DFT results

crystal & symmetry & functional & refractive index at 589 nm (along a) & refractive index at 589 nm (along b) & refractive index at 589 nm (along c) \\
\hline
RhNaGeO4 & Imma, no. 74 & r²SCAN shifted to the HSE06 gap & 2.04 & 2.26 & 2.11 \\